Calculated properties

## ZnRu₄Ni₂Hf (space group #38), -2.25% equibiaxial strain in (001)
HSE06 results
density of states within about 0.2 eV of the Fermi level: 0.630 states/eV per atom
energy relative to the unstrained cell: 14.22 meV/atom
mean in-plane stress, positive in tension: -7.735 GPa

## Sc2HfS5 (space group Cmcm)
r²SCAN results
mean phonon frequency (Sc): 211 cm-1
mean phonon frequency (Hf): 112 cm-1
mean phonon frequency (S): 233 cm-1

## K₂Cd(SeO₄)₂·2H₂O (space group #2)
HSE06 results
calculated band gap: 5.22 eV

## CuZn(110)–anatase-structured TiO₂(101) interface
r2SCAN+rVV10 with HSE06 band edges results
electron barrier: 0.149 eV

## Sn₂Pd₅ (space group #72)
r²SCAN results
absorption of a small sphere in water (400 to 700 nm): 22 μm²/μm³
absorption of a small sphere in water (700 to 1350 nm): 5.8 μm²/μm³

## Ni₃Cu₃Te₈ (space group #166)
r²SCAN results
plasma frequency: 3.64 eV
rms Fermi velocity: 4.30 ×10⁵ m/s
resistivity times mean free path: 17.7 ×10⁻¹⁶ Ω m²
lowest plasma frequency: 3.53 eV
highest plasma frequency: 3.70 eV
resistivity times mean free path along best axis: 17.3 ×10⁻¹⁶ Ω m²

## Ba₃P₂O (space group #55), (110) surface, terminated by 2 Ba, with P beneath, from the bulk band edges
r2SCAN+rVV10 results
surface electron affinity: 1.15 eV

## CaBiN (space group Pmmn)
r²SCAN results
remark: without LO-TO splitting
top optical phonon: 533 cm-1

## tetragonal AgInS₂(103) grown on tetragonal XeF₂(110)
r2SCAN+rVV10 results
work of separation: 0.35 J/m²
shortest distance across: 2.16 Å
interface dipole: 1.31 eV

## BaCO₃ (space group #15)
r²SCAN results
energy above hull: 28 meV/atom
cohesive energy: 6.06 eV/atom
density: 4.11 g/cm³
experimental value: BaCO3 (witherite, Pnma): density = 4.3 g/cm³

## C14H16NiO2P2Se4 (space group P-1)
r2SCAN+rVV10 results
nearest neighbours (H–C): 1.08 Å
nearest neighbours (C–C): 1.38 Å
nearest neighbours (C–O): 1.45 Å
nearest neighbours (P–O): 1.59 Å
nearest neighbours (P–Se): 2.16 Å
nearest neighbours (Ni–Se): 2.34 Å

## Cu₇Ca₃Si₄ (space group #12)
r²SCAN results
states at the Fermi level: 0.29 per eV per atom

## Ca2MnNb2O8 (space group C2/c)
r2SCAN+U results
energy of formation: -3.02 eV/atom

## Cu2ZnGeSe2S2 (space group Pmn21), Cr on Zn's site
r2SCAN with HSE06 band edges results
remark: further charges may be stable
unpaired electrons (charge +1): 3
unpaired electrons (charge 0): 4
unpaired electrons (charge -1): 5

## Rb3CmV2O8 (space group P-3m1)
r²SCAN results
electron mass (in the ab plane): 1.6 m_e
electron mass (along c): 3.5 m_e

## Ni₂Y₅CaN₆ (space group #99), double counting: fixed, bands: pbesol, kelvin: 600
PBEsol+DMFT at 600 K with a fixed double counting, paramagnetic results
paramagnet's gap by DMFT: 0.0 eV
mass enhancement by DMFT: 1.91
electronic heat capacity coefficient γ by DMFT, per formula unit: 38.7 mJ/(mol K²)
paramagnet's largest lasting local moment along one axis by DMFT: 0.43 μB
largest instantaneous local moment along one axis by DMFT: 1.07 μB

## P63/mmc AlTi4N3(0001) on Fd-3m Si(111)
r2SCAN+rVV10 with HSE06 band edges results
remark: this method failed a lab check: a barrier's change between two metals on one substrate
electron barrier: 0.243 eV
hole barrier: 0.872 eV

## NpCrGa₂O₈ (space group #65)
r²SCAN results
electron mass (along c): 12 m_e
electron mass (along b): 27 m_e
electron mass (along a): 27 m_e

## C₂₀H₂₀N₂O₈ (space group #2)
r2SCAN+rVV10 results
electrons per atom (filled shells, N 2p): 3.5
band centre from the valence band top (filled shells, N 2p): -6.09 eV

## non-crystalline silicon-arsenic-antimony-selenium (19 at.% Si, 9 at.% As, 7 at.% Sb and 65 at.% Se)
r²SCAN results
remark: a learned potential made the glass
static dielectric constant: 9.668

## Cu3Ag2Al8 (space group Cmmm)
r²SCAN results
states at the Fermi level: 0.22 per eV per atom

## Sn₂AuMn (space group #164)
r²SCAN results
nearest neighbours (Mn–Au): 2.71 Å
nearest neighbours (Au–Sn): 2.84 Å

## C₂S₇Cl₆ (space group #2)
HSE06 results
calculated least direct gap: 3.99 eV
calculated band gap with spin-orbit coupling: 3.88 eV

## L10 NiCo, dilute Cu dopant
r²SCAN results
heat of solution of Cu: 0.44 eV
heat of solution of Cu at saturation: 0.44 eV
change of volume by one atom of Cu: 1.2 Å³
excess of the heat at saturation over that from the element: 0.00 eV

## Mn6O11F (space group Amm2)
r2SCAN+U results
volume: 9.5 Å³/atom

## NiLiN (space group #26)
r²SCAN results
gap slope with pressure: -76.3 meV/GPa
calculated gap slope with log volume: 2.67 eV
log moment slope with log volume: 0.46
hydrostatic bulk modulus: 35.0 GPa

## Zn₂Au₆Mn (space group #15)
r²SCAN results
volume: 16.7 Å³/atom

## IrZn3 (space group Pmmn)
r²SCAN results
elastic constant (C44): 23.8 GPa
elastic constant (C55): 52.8 GPa
elastic constant (C66): 37.5 GPa

## InPd₂Ba (space group #194)
r²SCAN results
absorption of a small sphere in water (400 to 700 nm): 29 μm²/μm³
absorption of a small sphere in water (700 to 1350 nm): 7.2 μm²/μm³

## beta-VLi₃O₄, at a temperature of 600 K
r²SCAN results
cubic forces at classical thermal displacements percent of harmonic: 25
tunnelling percent of conductivity: 9

## PbCaSO₆ (space group #149)
GGA-PBEsol results
lowest optical phonon at the zone centre (negative if imaginary): 61.24 cm⁻¹
mean electronic relative permittivity: 4.381
long-wavelength refractive index (mean over directions): 2.093

## AuPt₉Sc₂ (space group #123)
r²SCAN results
energy of formation: -0.73 eV/atom